At the DFT (r2SCAN) level, GdTa2Ge [Cmcm] shows a cell volume V of 330.4 Å³ and a number of atoms in the cell of 16. At the GFN1-xTB (tight binding) level, GaIn$_3$PAs$_3$ [R3m, no. 160] shows a cell volume V (hexagonal axes) of 628.8 Å³ and a number of atoms in the cell of 24. According to DFT (r2SCAN), AlLuS$_3$ [Pnma, no. 62] has a cell volume V of 496.0 Å³ and a number of formula units Z of 4. At the r2SCAN+rVV10 level, TaTi$_4$RbO$_2$N$_4$ [P6$_3$/mmc, no. 194] shows a cell volume V (24 atoms) of 257.8 Å³. According to DFT (r2SCAN), MnVO$_5$As [C2/c, no. 15] has a cell volume V (Z = 4) of 385.9 Å³ and a volume per atom of 12.06 Å³. According to r2SCAN+rVV10, ZnLi$_2$Ge$_3$ [P3m1, no. 156] has a cell volume V of 100.9 Å³, a number of atoms in the cell of 6 and a volume per atom of 16.81 Å³. At the DFT (r2SCAN) level, SmHfN2 [R-3m] shows a cell volume V (hexagonal axes, 12 atoms) of 161.8 Å³. According to DFT (r2SCAN), SnIn$_{11}$Ba [C2/m, no. 12] has a cell volume V of 737.1 Å³ and a number of formula units Z of 2. According to DFT-PBEsol, ordered GaP$_{0.875}$As$_{0.125}$ [Fmm2, no. 42] has a cell volume V (64 atoms) of 1304 Å³. At the BLYP level, La$_4$Ca$_3$ [I4/mmm, no. 139] shows a cell volume V (Z = 2) of 573.5 Å³ and a volume per atom of 40.97 Å³. According to BLYP, HfAu [P4/nmm] has a cell volume V (Z = 2) of 82.52 Å³. At the DFT (LDA) level, Ca$_6$SiGeO$_2$ [Imm2, no. 44] shows a cell volume V of 392.2 Å³, a number of formula units Z of 2 and a volume per atom of 19.61 Å³. According to SevenNet-l3i5 (machine-learned potential), V$_2$HgP$_4$O$_{14}$ [P$\bar{1}$, no. 2] has a cell volume V of 275.6 Å³ and a number of atoms in the cell of 21. At the MACE-MPA-0 (machine-learned potential) level, Al$_2$GaIn$_2$P$_5$ [I$\bar{4}$m2, no. 119] shows a cell volume V of 460.2 Å³ and a number of atoms in the cell of 20. At the MACE-MPA-0 (machine-learned potential) level, CuMg$_4$O$_5$ [Immm, no. 71] shows a cell volume V of 193.3 Å³ and a number of atoms in the cell of 20. At the r2SCAN+rVV10 level, SnFe$_8$Se$_{18}$ [P$\bar{1}$, no. 2] shows a cell volume V (Z = 2) of 938.0 Å³ and a volume per atom of 17.37 Å³. According to DFT (r2SCAN), LaCa$_2$PI$_4$ [P3m1, no. 156] has a cell volume V of 308.2 Å³ and a number of formula units Z of 1. According to DFT (r2SCAN), Mg$_4$Na$_3$RbF$_{12}$ [Pmn2$_1$, no. 31] has a cell volume V of 476.8 Å³ and a number of atoms in the cell of 40. According to DFT (r2SCAN), Hg$_4$CdTe$_5$ [R3m, no. 160] has a cell volume V (hexagonal axes) of 1064 Å³, a number of formula units Z of 3 and a volume per atom of 35.47 Å³. At the DFT (r2SCAN) level, Nd$_3$Si$_2$S$_8$I [C2/c, no. 15] shows a cell volume V of 1350 Å³, a number of formula units Z of 4 and a volume per atom of 24.11 Å³. At the DFT-PBE level, MgRbSb [P4/nmm, no. 129] shows a cell volume V (Z = 2) of 209.0 Å³. According to DFT (r2SCAN), BiZr$_6$Ti [P$\bar{3}$, no. 147] has a cell volume V of 542.4 Å³, a number of atoms in the cell of 24 and a volume per atom of 22.60 Å³. According to DFT (r2SCAN), Zn$_2$Sr$_3$Ba [P4mm, no. 99] has a cell volume V of 233.2 Å³ and a number of formula units Z of 1. According to DFT-PBEsol, MnMgTe$_2$ [P3m1, no. 156] (remark: not the ground state) has a cell volume V of 127.3 Å³ and a number of formula units Z of 1. According to MACE-MPA-0 (machine-learned potential), AlIn3S6 [R3] has a cell volume V (hexagonal axes, 30 atoms) of 639.2 Å³. According to r2SCANh, α-NaFeO2-type HfSrN$_2$ [R$\bar{3}$m, no. 166] has a cell volume V (hexagonal axes, 12 atoms) of 170.6 Å³. At the GFN1-xTB (tight binding) level, Si$_4$C$_3$Sn [P3m1, no. 156] shows a cell volume V of 112.6 Å³ and a number of formula units Z of 1. According to r2SCAN+rVV10, BiSi3Te6 [C2/m] has a cell volume V (Z = 4) of 1331 Å³. At the DFT-PBEsol level, MoNbSi [P$\bar{6}$2m, no. 189] shows a cell volume V of 136.0 Å³ and a number of formula units Z of 3. According to DFT-PBEsol, CuMoBa$_2$N [P4/mmm, no. 123] has a cell volume V (Z = 1) of 124.7 Å³. At the DFT (r2SCAN) level, Zn$_4$Mg$_3$Ca [Pmma, no. 51] shows a cell volume V of 311.5 Å³ and a number of formula units Z of 2. According to DFT-PBEsol, PdIr$_2$Y$_4$ [R$\bar{3}$m, no. 166] has a cell volume V (hexagonal axes, 21 atoms) of 465.2 Å³ and a volume per atom of 22.15 Å³.